Calculated properties

At the r2SCAN+rVV10 level, Na5CeSe4 (Immm) shows a total magnetic moment of 0.00 μB/formula unit.
At the r2SCAN+rVV10 level, TlLaHf2S6 (P21/m) shows a total magnetic moment of 0.00 μB/formula unit.
According to DFT-r2SCAN, LiAuF6 (lithium hexafluoroaurate) (P21/c) has a total magnetic moment of 0.00 μB/formula unit.
At the DFT-r2SCAN level, ErNiSi3 (Cmmm) (remark: 4f moments left out) shows a total magnetic moment of 0.00 μB/formula unit.